First-principles data

Within PBEsol+DMFT, RuPdP (space group No. 129) is found to have a linear specific heat coefficient γ of 5.697 mJ/(mol K²).